First-principles data

| formula | symmetry | theory | ΔE_N (RPBE) [eV] |
|---|---|---|---|
| Bi3RhSe8Y12 | No. 12 | RPBE | -0.98 |